Calculated properties

- Ag2BeGeO4 in I-4: DFT-r2SCAN elastic constant C16 1.3 GPa
- BeAl2SiN4 in I-42m: DFT-r2SCAN elastic constant C11 333 GPa, elastic constant C12 155 GPa, elastic constant C13 161 GPa, elastic constant C33 359 GPa, elastic constant C44 210 GPa, elastic constant C66 203 GPa
- hexagonal MgNi2Cu3 in P6/mmm: DFT-r2SCAN elastic constant C11 218 GPa, elastic constant C12 94.5 GPa, elastic constant C13 83.7 GPa, elastic constant C33 281 GPa, elastic constant C44 58.8 GPa
- monoclinic manganic fluoride in C2/c: r2SCAN+U elastic constant C11 55.8 GPa, elastic constant C12 -8.2 GPa, elastic constant C13 36.1 GPa, elastic constant C22 46.0 GPa, elastic constant C23 17.6 GPa, elastic constant C33 95.9 GPa
- orthorhombic Mg2RuIn in Imm2: DFT-r2SCAN elastic constant C11 144 GPa, elastic constant C12 72.3 GPa, elastic constant C13 85.3 GPa, elastic constant C22 176 GPa, elastic constant C23 2.0 GPa, elastic constant C33 171 GPa
- LaMg4Rh in Pmma: DFT-r2SCAN elastic constant C11 54.3 GPa, elastic constant C12 46.7 GPa, elastic constant C13 34.1 GPa, elastic constant C22 64.1 GPa, elastic constant C23 34.1 GPa, elastic constant C33 86.8 GPa
- monoclinic magnesium molybdate in C2/c: r2SCAN+rVV10 elastic constant C46 -0.7 GPa
- tetragonal Cs2Cu2TiS4 in P42/mcm: r2SCAN+rVV10 elastic constant C11 83.0 GPa, elastic constant C12 17.9 GPa, elastic constant C13 24.9 GPa, elastic constant C33 58.5 GPa, elastic constant C44 24.2 GPa, elastic constant C66 25.5 GPa
- orthorhombic Sc2HfRh3Si3 in Amm2: DFT-r2SCAN elastic constant C11 253 GPa, elastic constant C12 130 GPa, elastic constant C13 143 GPa, elastic constant C22 303 GPa, elastic constant C23 100 GPa, elastic constant C33 291 GPa
- monoclinic TiVS3 in P21/m: DFT-r2SCAN elastic constant C46 15.3 GPa
- rhombohedral barium fluorogermanate in R-3m: DFT-r2SCAN elastic constant C11 104 GPa, elastic constant C12 43.0 GPa, elastic constant C13 29.2 GPa, elastic constant C33 128 GPa, elastic constant C44 18.8 GPa, elastic constant C14 0.3 GPa
- triclinic ordered Mg2In2.5Ga0.5 in P-1: DFT-r2SCAN elastic constant C11 69.8 GPa, elastic constant C12 40.1 GPa, elastic constant C13 36.5 GPa, elastic constant C22 65.9 GPa, elastic constant C23 35.9 GPa, elastic constant C33 68.4 GPa
- orthorhombic CaYCuS3 in Cmcm: DFT-r2SCAN (remark: elastically unstable) elastic constant C11 154 GPa, elastic constant C12 38.5 GPa, elastic constant C13 26.7 GPa, elastic constant C22 97.4 GPa, elastic constant C23 35.6 GPa, elastic constant C33 110 GPa
- tetragonal IrZnGa4 in I4/mcm: DFT-r2SCAN elastic constant C11 160 GPa, elastic constant C12 66.5 GPa, elastic constant C13 72.0 GPa, elastic constant C33 242 GPa, elastic constant C44 8.4 GPa, elastic constant C66 36.3 GPa
- orthorhombic ScAlSi in Cmcm: DFT-r2SCAN elastic constant C44 64.2 GPa, elastic constant C55 60.9 GPa, elastic constant C66 94.9 GPa
- YCo3O6 in C2/m: r2SCAN+U elastic constant C11 359 GPa, elastic constant C12 96.0 GPa, elastic constant C13 89.5 GPa, elastic constant C22 367 GPa, elastic constant C23 93.5 GPa, elastic constant C33 267 GPa